{"compound": "InHF", "space_group": "No. 12", "method": "r2SCAN+rVV10", "F 2p electron count per atom (filled states)": 5.6, "band center ε_2p − E_F of occupied F states [eV]": -6.35}
{"compound": "Ba2Ni3Ga5", "space_group": "Ibam", "method": "r2SCAN", "Ba 5p electron count per atom (filled states)": 5.9, "band center ε_5p − E_F of occupied Ba states [eV]": -13.22, "Ni 3d electron count per atom (filled states)": 8.9, "band center ε_3d − E_F of occupied Ni states [eV]": -1.57, "Ga 4s electron count per atom (filled states)": 1.3, "band center ε_4s − E_F of occupied Ga states [eV]": -6.10}
{"compound": "RhPdZn6", "space_group": "P4/mmm", "method": "r2SCAN", "Rh 4d electron count per atom (filled states)": 8.9, "band center ε_4d − E_F of occupied Rh states [eV]": -2.51, "Pd 4d electron count per atom (filled states)": 9.6, "band center ε_4d − E_F of occupied Pd states [eV]": -3.63, "Zn 3d electron count per atom (filled states)": 10, "band center ε_3d − E_F of occupied Zn states [eV]": -7.78}
{"compound": "RhNiCuS4", "space_group": "No. 74", "method": "r2SCAN", "S 3p electron count per atom (filled states)": 4.5, "band center ε_3p − E_F of occupied S states [eV]": -4.00}
{"compound": "AuLaOTe", "space_group": "No. 67", "method": "r2SCAN", "O 2p electron count per atom (filled states)": 4.7, "VBM-referenced center of mass of the occupied O 2p partial DOS [eV]": -3.98, "Te 5s electron count per atom (filled states)": 1.7, "VBM-referenced center of mass of the occupied Te 5s partial DOS [eV]": -11.55, "Te 5p electron count per atom (filled states)": 4.6, "VBM-referenced center of mass of the occupied Te 5p partial DOS [eV]": -2.79}
{"compound": "RhMgBi2O6", "space_group": "No. 14", "method": "r2SCAN", "O 2p electron count per atom (filled states)": 5.0, "band center ε_2p − E_F of occupied O states [eV]": -3.66}
{"compound": "Cr2PbTl2O8", "space_group": "No. 166", "method": "r2SCAN", "Tl 6s electron count per atom (filled states)": 1.8, "VBM-referenced center of mass of the occupied Tl 6s partial DOS [eV]": -2.33, "Tl 6p electron count per atom (filled states)": 0.5, "VBM-referenced center of mass of the occupied Tl 6p partial DOS [eV]": -3.30, "Pb 6s electron count per atom (filled states)": 1.9, "VBM-referenced center of mass of the occupied Pb 6s partial DOS [eV]": -5.40}
{"compound": "PdMnLi4O6", "space_group": "No. 5", "method": "r2SCAN+U", "Mn 3d electron count per atom (filled states)": 4.8, "VBM-referenced center of mass of the occupied Mn 3d partial DOS [eV]": -3.92, "Pd 4d electron count per atom (filled states)": 7.9, "VBM-referenced center of mass of the occupied Pd 4d partial DOS [eV]": -3.72, "O 2p electron count per atom (filled states)": 5.1, "VBM-referenced center of mass of the occupied O 2p partial DOS [eV]": -2.72}
{"compound": "Cu5Pt3", "space_group": "No. 65", "method": "r2SCAN", "Pt 5d electron count per atom (filled states)": 9.2, "band center ε_5d − E_F of occupied Pt states [eV]": -3.12, "Cu 3d electron count per atom (filled states)": 9.7, "band center ε_3d − E_F of occupied Cu states [eV]": -2.45}
{"compound": "Li3VO4·8H2O", "space_group": "No. 7", "method": "r2SCAN+rVV10", "V 3d electron count per atom (filled states)": 2.9, "VBM-referenced center of mass of the occupied V 3d partial DOS [eV]": -2.28, "O 2p electron count per atom (filled states)": 5.0, "VBM-referenced center of mass of the occupied O 2p partial DOS [eV]": -2.72, "H 1s electron count per atom (filled states)": 0.4, "VBM-referenced center of mass of the occupied H 1s partial DOS [eV]": -6.34}
{"compound": "Zn2MoO7Se", "space_group": "No. 4", "method": "r2SCAN", "O 2p electron count per atom (filled states)": 4.9, "VBM-referenced center of mass of the occupied O 2p partial DOS [eV]": -2.35}
{"compound": "RhZnAl4", "space_group": "I41/amd", "method": "r2SCAN", "Rh 4d electron count per atom (filled states)": 8.6, "band center ε_4d − E_F of occupied Rh states [eV]": -3.10, "Zn 3d electron count per atom (filled states)": 9.9, "band center ε_3d − E_F of occupied Zn states [eV]": -7.96, "Al 3p electron count per atom (filled states)": 2.2, "band center ε_3p − E_F of occupied Al states [eV]": -3.43}
{"compound": "U2Cs3Ge2O11", "space_group": "No. 14", "method": "r2SCAN+U", "Cs 5p electron count per atom (filled states)": 5.9, "VBM-referenced center of mass of the occupied Cs 5p partial DOS [eV]": -7.59, "U 6d electron count per atom (filled states)": 1.6, "VBM-referenced center of mass of the occupied U 6d partial DOS [eV]": -3.96, "U 5f electron count per atom (filled states)": 2.5, "VBM-referenced center of mass of the occupied U 5f partial DOS [eV]": -2.18}
{"compound": "Am2AtBr3", "space_group": "P63mc", "method": "r2SCAN+rVV10", "Am 6d electron count per atom (filled states)": 1.3, "Am 5f electron count per atom (filled states)": 7.0, "VBM-referenced center of mass of the occupied Am 5f partial DOS [eV]": -0.39, "At 6p electron count per atom (filled states)": 5.1, "VBM-referenced center of mass of the occupied At 6p partial DOS [eV]": -3.41, "Br 4p electron count per atom (filled states)": 5.3}
{"compound": "NbCu2NaS4", "space_group": "No. 40", "method": "r2SCAN", "Cu 3d electron count per atom (filled states)": 9.6, "VBM-referenced center of mass of the occupied Cu 3d partial DOS [eV]": -2.12, "Nb 4d electron count per atom (filled states)": 4.1, "S 3p electron count per atom (filled states)": 4.7, "VBM-referenced center of mass of the occupied S 3p partial DOS [eV]": -3.05}
{"compound": "C10H18FN7STe", "space_group": "No. 2", "method": "r2SCAN+rVV10", "Te 5s electron count per atom (filled states)": 1.7, "VBM-referenced center of mass of the occupied Te 5s partial DOS [eV]": -9.04, "Te 5p electron count per atom (filled states)": 2.9, "VBM-referenced center of mass of the occupied Te 5p partial DOS [eV]": -2.32, "S 3p electron count per atom (filled states)": 2.7, "VBM-referenced center of mass of the occupied S 3p partial DOS [eV]": -5.74}
{"compound": "Tl4SnS3", "space_group": "P4/ncc", "method": "r2SCAN+rVV10", "S 3p electron count per atom (filled states)": 4.6, "VBM-referenced center of mass of the occupied S 3p partial DOS [eV]": -2.62}
{"compound": "AgNa3Br4", "space_group": "No. 221", "method": "r2SCAN+rVV10", "Ag 4d electron count per atom (filled states)": 9.9, "VBM-referenced center of mass of the occupied Ag 4d partial DOS [eV]": -2.44, "Br 4p electron count per atom (filled states)": 5.7, "VBM-referenced center of mass of the occupied Br 4p partial DOS [eV]": -2.51}
{"compound": "Ga3RhY2", "space_group": "No. 8", "method": "r2SCAN", "Ga 4p electron count per atom (filled states)": 2.2, "band center ε_4p − E_F of occupied Ga states [eV]": -2.82}
{"compound": "Lu2Co2Pb", "space_group": "Cmmm", "method": "r2SCAN", "Pb 6s electron count per atom (filled states)": 1.5, "band center ε_6s − E_F of occupied Pb states [eV]": -9.05, "Pb 6p electron count per atom (filled states)": 3.0, "band center ε_6p − E_F of occupied Pb states [eV]": -2.50}
{"compound": "Pd14CrV", "space_group": "No. 123", "method": "r2SCAN", "V 3d electron count per atom (filled states)": 3.6, "band center ε_3d − E_F of occupied V states [eV]": -2.09, "Cr 3d electron count per atom (filled states)": 4.8, "band center ε_3d − E_F of occupied Cr states [eV]": -1.83, "Pd 4d electron count per atom (filled states)": 9.3, "band center ε_4d − E_F of occupied Pd states [eV]": -2.70}
{"compound": "SnNbHfC", "space_group": "No. 186", "method": "r2SCAN", "Hf 5d electron count per atom (filled states)": 3.0, "Nb 4d electron count per atom (filled states)": 4.1, "band center ε_4d − E_F of occupied Nb states [eV]": -3.17, "Sn 5s electron count per atom (filled states)": 1.4, "band center ε_5s − E_F of occupied Sn states [eV]": -8.04, "Sn 5p electron count per atom (filled states)": 2.7}
{"compound": "InY3O", "space_group": "No. 1", "method": "r2SCAN+rVV10", "O 2p electron count per atom (filled states)": 4.8, "band center ε_2p − E_F of occupied O states [eV]": -5.84}
{"compound": "Gd2O5C", "space_group": "No. 63", "method": "r2SCAN", "O 2p electron count per atom (filled states)": 4.8, "VBM-referenced center of mass of the occupied O 2p partial DOS [eV]": -2.51}